DFT results

GGA-PBEsol run on Hg3SSe2 [Cc] finished: unit cell volume (24 atoms) = 667.1 Å³
HSE03 run on Zr2AlC [C2/m] finished: unit cell volume (8 atoms) = 137.5 Å³, volume per atom = 17.19 Å³
vdW-DF2 run on TiSi2S6 [No. 162] finished: unit cell volume = 170.9 Å³, number of formula units Z = 1
r²SCAN run on Zn3Cd2S2Te3 [Cm] finished: unit cell volume = 541.1 Å³, number of formula units Z = 2
r²SCAN run on Cd3HgS4 [R3m] finished: unit cell volume (hexagonal axes) = 615.1 Å³, number of atoms in the cell = 24
r²SCAN run on YFeAl [Imma] finished: unit cell volume (Z = 4) = 224.0 Å³
r²SCAN run on Ga2In3B2N7 [No. 160] finished: unit cell volume (hexagonal axes, 42 atoms) = 486.6 Å³, volume per atom = 11.59 Å³
HSEsol run on MoNb3 [No. 123] finished: unit cell volume (4 atoms) = 67.04 Å³, volume per atom = 16.76 Å³
r²SCAN run on GeSiC [No. 44] finished: unit cell volume = 170.8 Å³, number of atoms in the cell = 12
r²SCAN run on nickel hydride (NiH) [No. 225] finished: unit cell volume (Z = 4) = 49.84 Å³, volume per atom = 6.230 Å³
MACE-MPA-0 (machine-learned potential) run on CoPb2PO6 [No. 225] finished: unit cell volume (40 atoms) = 458.2 Å³, volume per atom = 11.46 Å³
GGA-PBE run on OsYB2 [No. 62] finished: unit cell volume = 200.3 Å³, number of formula units Z = 4
r²SCAN run on ZrHf2N2O3 [No. 38] finished: unit cell volume = 447.1 Å³, number of atoms in the cell = 32, volume per atom = 13.97 Å³
MACE-MPA-0 (machine-learned potential) run on CuLu3O6 [No. 2] finished: unit cell volume (Z = 1) = 123.5 Å³, volume per atom = 12.35 Å³
r2SCAN+rVV10 run on MoO2 [R3m] finished: unit cell volume (hexagonal axes) = 100.6 Å³, number of formula units Z = 3
vdW-DF3-opt1 run on Au2YSi2 [No. 139] finished: unit cell volume = 182.5 Å³, number of formula units Z = 2
r²SCAN run on Ga4SeS3Te2 [Cm] finished: unit cell volume = 536.4 Å³, number of formula units Z = 2
r²SCAN run on Co3PdSc4 [No. 166] finished: unit cell volume (hexagonal axes, 24 atoms) = 377.1 Å³
vdW-DF3-opt2 run on TlAsO3 [No. 148] finished: unit cell volume (hexagonal axes, 30 atoms) = 489.6 Å³
SCAN run on PbHfSr2O6 [No. 87] finished: unit cell volume (Z = 2) = 281.4 Å³
GGA-PBE run on Pt3Li2SN8 [No. 166] finished: unit cell volume (hexagonal axes, 42 atoms) = 467.2 Å³, volume per atom = 11.12 Å³
r²SCAN run on ReYB2 [No. 62] finished: unit cell volume (Z = 4) = 202.1 Å³
r²SCAN run on AuCu5Si [No. 166] finished: unit cell volume (hexagonal axes) = 277.0 Å³, number of atoms in the cell = 21
LDA run on 3R-CuLaO2 finished: unit cell volume (hexagonal axes, Z = 3) = 207.3 Å³
PET-OMAD-S (machine-learned potential) run on aluminum nitride (AlN) [No. 216] finished: unit cell volume = 83.99 Å³, number of formula units Z = 4, volume per atom = 10.50 Å³
HISS run on TaTiCo4Al10 [C2/m] finished: unit cell volume (Z = 2) = 437.7 Å³
r2SCAN+rVV10 run on Np3LiK2S8 [No. 1] finished: unit cell volume (14 atoms) = 418.9 Å³, volume per atom = 29.92 Å³
SevenNet-l3i5 (machine-learned potential) run on VLuSe4 [No. 88] finished: unit cell volume = 569.9 Å³, number of atoms in the cell = 24, volume per atom = 23.75 Å³
GGA-PBEsol run on In2Ag [No. 191] finished: unit cell volume = 67.14 Å³, number of formula units Z = 1
HSEsol run on digallium pentatelluride (Ga2Te5) [No. 87] finished: unit cell volume = 429.5 Å³, number of atoms in the cell = 14
CHGNet 0.3.0+D3(BJ) (machine-learned potential) run on NaH3O2 [No. 61] finished: unit cell volume (Z = 8) = 417.1 Å³
r²SCAN run on CdLi2Se2 [No. 160] finished: unit cell volume (hexagonal axes, Z = 3) = 342.3 Å³